Computed values

| formula | space group | method | result | observed |
|---|---|---|---|---|
| AgKRb2F5 | C2/m, #12 | r2SCAN shifted to the HSE06 gap | long-wavelength refractive index 1.83; ε_inf 3.36; refractive index at a wavelength of 589 nm 2.28; Δn (long-wavelength limit) 0.850; birefringence Δn at 589 nm 1.773; direct-transition absorption onset at α = 1 × 10⁴ cm⁻¹ 2.54 eV | - |
| BaAgScSeS2 | Cmcm | r2SCAN shifted to the HSE06 gap | long-wavelength refractive index 2.57; ε_inf 6.61; refractive index at a wavelength of 589 nm 2.85; Δn (long-wavelength limit) 0.123; birefringence Δn at 589 nm 0.251; direct-transition absorption onset at α = 1 × 10⁴ cm⁻¹ 2.16 eV | - |
| Ba2CaH6P4O16 | P21/c, #14 | r2SCAN shifted to the HSE06 gap | long-wavelength refractive index 1.61; ε_inf 2.58; refractive index at a wavelength of 589 nm 1.62; Δn (long-wavelength limit) 0.037; birefringence Δn at 589 nm 0.038; reciprocal dispersive power 80 | - |
| CuAsF7 | Imma, #74 | r2SCAN shifted to the HSE06 gap | long-wavelength refractive index 1.41; ε_inf 1.98; refractive index at a wavelength of 589 nm 1.41; Δn (long-wavelength limit) 0.048; birefringence Δn at 589 nm 0.053; reciprocal dispersive power 74 | - |
| K3VTe4 | I-43m | r2SCAN+rVV10 shifted to the HSE06 gap | long-wavelength refractive index 2.65; ε_inf 7.04; refractive index at a wavelength of 589 nm 2.78; direct-transition absorption onset at α = 1 × 10⁴ cm⁻¹ 1.30 eV; calculated offset of the absorption onset above the band gap 0.00 eV; direct-transition absorption onset at α = 10 × 10⁴ cm⁻¹ 1.70 eV | - |
| C2H9AsN4O4S | P-1, #2 | r2SCAN+rVV10 shifted to the HSE06 gap | long-wavelength refractive index 1.70; ε_inf 2.90; refractive index at a wavelength of 589 nm 1.74; Δn (long-wavelength limit) 0.253; birefringence Δn at 589 nm 0.283; reciprocal dispersive power 29 | - |
| cubic K2CsSb | - | r2SCAN+rVV10 shifted to the HSE06 gap | long-wavelength refractive index 2.56; ε_inf 6.57; refractive index at a wavelength of 589 nm 3.32; direct-transition absorption onset at α = 1 × 10⁴ cm⁻¹ 1.81 eV; calculated offset of the absorption onset above the band gap 0.03 eV; direct-transition absorption onset at α = 10 × 10⁴ cm⁻¹ 2.04 eV | refractive index = 3.21 (at 532 nm) |
| Bi2YbCaK2 | P-4m2, #115 | r2SCAN+rVV10 shifted to the HSE06 gap | long-wavelength refractive index 2.53; ε_inf 6.38; refractive index at a wavelength of 589 nm 2.52; Δn (long-wavelength limit) 0.114; birefringence Δn at 589 nm 0.013; direct-transition absorption onset at α = 1 × 10⁴ cm⁻¹ 1.54 eV | - |